crystal; space group; case; theory; remark; result
film of cubic LiBr(110) on tetragonal MgH2(100), coincidence cell 3; -; -; r2SCAN+rVV10; -; "work of separation 0.365 J/m²; shortest distance across 1.84 Å; interface dipole -0.331 eV"
In-Pt-Au compound In3PtAu2; P4/mmm, no. 123; -; OFR2; -; density of states within about 0.2 eV of the Fermi level 0.339 states/eV per atom
iridium diphosphide; P2_1/c, no. 14; -; r2SCAN; -; "lattice thermal conductivity along a at 300 K by the Boltzmann equation in r2SCAN 49.60 W/(m K); lattice thermal conductivity along b at 300 K by the Boltzmann equation in r2SCAN 54.70 W/(m K); lattice thermal conductivity along c at 300 K by the Boltzmann equation in r2SCAN 55.68 W/(m K); free path beyond which half of the heat is carried at 300 K by the Boltzmann equation in r2SCAN 301.1 nm; mean lattice thermal conductivity with one isotope of each element at 300 K by the Boltzmann equation in r2SCAN 53.90 W/(m K); share of the heat-carrying phonons' scattering that is by four-phonon collisions at 300 K by the Boltzmann equation in r2SCAN 1.4 %"
V2MnIr2CuGa2; P-4m2, no. 115; -; r2SCAN; -; "field gradient Vzz (Ga) 1.88 ×10²¹ V/m²; field gradient's asymmetry (Ga) 0.80; quadrupole coupling size (Ga) 7.79 MHz; highest NQR line (Ga) 4.29 MHz"
NbSe2Br2; P-1; -; r2SCAN+rVV10; -; "exfoliation energy 15.2 meV/Å²; exfoliation energy 59 meV/atom; layer ionisation energy 5.54 eV; layer electron affinity 4.14 eV"
Ta-Ni-Pt-Cu compound TaNiPtCu; I-4m2, no. 119; -; r2SCAN; -; "quadrupole coupling size (Ni) 14.5 MHz; highest NQR line (Ni) 7.24 MHz; field gradient's asymmetry (Cu) 0.00"
Zr-Pd-Zn compound Zr2Pd2Zn3; C2/m, no. 12; -; r2SCAN; -; "quadrupole coupling size (Pd) 83.8 MHz; highest NQR line (Pd) 22.5 MHz"
film of bcc Ta(100) on CaFe2O4-type SrY2O4(001); -; -; r2SCAN+rVV10; this method failed a lab check: work of separation; work of separation 2.04 J/m²
Ni-Al compound Ni2Al5; C2/c, no. 15; -; r2SCAN; -; "mean Bader basin volume (Ni) 27.9 Å³; mean Bader basin volume (Al) 8.6 Å³"
In2SnS (indium tin sulfide); I-42d, no. 122; biaxially strained by +1.5% in the (001) plane; WC; -; volume 31.5 Å³ per atom
CsCePdS3 (cesium cerium palladium sulfide); P2_1/m, no. 11; -; r2SCAN+rVV10; -; "reflectance (450 nm) 22 %; reflectance (550 nm) 24 %; reflectance (633 nm) 22 %; reflectance (650 nm) 21 %"
Sc-Pt-Ga compound Sc3Pt8Ga19; P6_3/mmc, no. 194; -; r2SCAN; -; calculated band gap 0.00 eV